According to r2SCAN with spin-orbit coupling in second variation, Fe$_{9}$Pd$_{9}$Pt$_{8}$ (P4/m, No. 83) has a μ$_{orb}$ of the most magnetic atom (r2SCAN) of 0.057 μ_B.